[r2SCAN+rVV10] cubic zinc sulfide (110) on rhombohedral strontium orthovanadate (01-12): work of separation = 1.07 J/m², shortest distance across = 2.02 Å, interface dipole = 1.90 eV